Computed values

[mBJ] Y3InAlN5 (Cm): hole effective mass (harmonic mean over directions) = 1.065 m₀
[r2SCAN] Pt5InSi (P4/mmm), (111) surface: E_surf = 1.71 J m⁻²